Calculations on In1 Ni1 Pd1 Zn1 in No. 216 with r2SCAN yield an energy above hull (E_hull) of 96 meV per atom, a cohesive energy Ec of 3.48 eV/atom, a D(EF) of 0.43 per eV per atom, a γ_band of 4.08 mJ/(mol K²) and a crystallographic density Dx of 9.77 g/cm3.
With r2SCAN, we obtain for Ag1 Au12 Pd3 in No. 123 an energy above hull (E_hull) of 3 meV per atom, a cohesive energy Ec of 3.60 eV/atom, a D(EF) of 0.35 per eV per atom, a γ_band of 13.3 mJ/(mol K²), a crystallographic density Dx of 17.06 g/cm3 and a formation energy per atom including spin-orbit coupling of -0.086 eV/atom.
Calculations on Cr3Al2B2 in Cmmm with r2SCAN yield an energy above hull (E_hull) of 11 meV per atom, a cohesive energy Ec of 4.62 eV/atom, a D(EF) of 0.40 per eV per atom, a γ_band of 6.58 mJ/(mol K²) and a crystallographic density Dx of 5.08 g/cm3.
With r2SCAN, we obtain for spinel NiRh2S4 an energy above hull (E_hull) of 0.0 meV per atom, a cohesive energy Ec of 4.50 eV/atom, a D(EF) of 0.50 per eV per atom, a γ_band of 8.26 mJ/(mol K²) and a crystallographic density Dx of 5.75 g/cm3.
With r2SCAN, we obtain for Hf1 Mn4 Mo1 in No. 216 an energy above hull (E_hull) of 82 meV per atom, a cohesive energy Ec of 4.16 eV/atom, a D(EF) of 0.64 per eV per atom, a γ_band of 9.06 mJ/(mol K²), a crystallographic density Dx of 9.20 g/cm3 and a formation energy per atom including spin-orbit coupling of -0.016 eV/atom.
Calculations on CuNi2O4 in Fd-3m with r2SCAN+U yield an energy above hull (E_hull) of 28 meV per atom, a D(EF) of 0.63 per eV per atom, a γ_band of 10.36 mJ/(mol K²) and a crystallographic density Dx of 5.98 g/cm3.
Calculations on La2Ir2Cu in C2/c with r2SCAN yield an energy above hull (E_hull) of 46 meV per atom, a cohesive energy Ec of 5.80 eV/atom, a D(EF) of 0.57 per eV per atom, a γ_band of 6.70 mJ/(mol K²), a crystallographic density Dx of 11.19 g/cm3 and a formation energy per atom including spin-orbit coupling of -0.588 eV/atom.
With r2SCAN+rVV10, we obtain for Ag1 Cs1 Lu1 Se3 in No. 63 an energy above hull (E_hull) of 73 meV per atom, a cohesive energy Ec of 4.06 eV/atom, a D(EF) of 0.71 per eV per atom, a γ_band of 10.02 mJ/(mol K²) and a crystallographic density Dx of 6.28 g/cm3.
Calculations on Ga1 Ir1 Nb2 in No. 47 with r2SCAN yield an energy above hull (E_hull) of 62 meV per atom, a cohesive energy Ec of 6.20 eV/atom, a D(EF) of 0.54 per eV per atom, a γ_band of 5.08 mJ/(mol K²), a crystallographic density Dx of 11.65 g/cm3 and a formation energy per atom including spin-orbit coupling of -0.497 eV/atom.
With r2SCAN, we obtain for Dy3 Se4 in No. 220 an energy above hull (E_hull) of 124 meV per atom, a D(EF) of 0.66 per eV per atom, a γ_band of 10.85 mJ/(mol K²) and a crystallographic density Dx of 8.23 g/cm3.
With r2SCAN+rVV10, we obtain for Ba4PI2Br in P2/m an energy above hull (E_hull) of 16 meV per atom, a cohesive energy Ec of 3.84 eV/atom, a D(EF) of 0.42 per eV per atom, a γ_band of 7.92 mJ/(mol K²), a crystallographic density Dx of 4.91 g/cm3 and a formation energy per atom including spin-orbit coupling of -1.730 eV/atom.
Calculations on As4 Ca2 Pd3 Ti1 in No. 115 with r2SCAN yield an energy above hull (E_hull) of 70 meV per atom, a cohesive energy Ec of 4.14 eV/atom, a D(EF) of 0.35 per eV per atom, a γ_band of 8.3 mJ/(mol K²) and a crystallographic density Dx of 6.43 g/cm3.